DFT results

Q: What does r2SCAN give for BaO3Re (P63/mmc)?
A: The magnetic moment is 0.00 μB/formula unit.

Task: estimate the r²SCAN+rVV10 result for BC5Cs5 (C2221) (remark: the magnetic order is undecided).
Answer: total magnetic moment per formula unit 0.40 μB

Q: What does LDA give for Fe3Pt8 (C2/m) (remark: another spin order may be lower)?
A: The total spin moment is 10.94 μB/formula unit.

Task: estimate the PBE+U result for Li2CoNiO4 (Imma).
Answer: magnetic moment 1.00 μB/formula unit

Task: estimate the LDA result for 1T-CrTe2 (P-3m1).
Answer: magnetic moment 2.38 μB/formula unit

Q: What does r2SCAN give for Ag2MgS4Sn (P-42m)?
A: The net moment is 0.00 μB per formula unit.

Task: estimate the r²SCAN0 result for YLF (F4LiY).
Answer: magnetic moment 0.00 μB per formula unit

Q: What does HSE06 give for BrCrTe (C2/m) (remark: another spin order may be lower)?
A: The magnetic moment per formula unit is 3.0 μB.